Simulation summary

[r²SCAN+rVV10 with HSE06 band edges] C2/m Hf2Te(001) on P63/mmc TlInS2(10-10) (remark: this method failed a lab check: a barrier's change between two metals on one substrate): electron barrier = -0.25 eV, hole barrier = 1.04 eV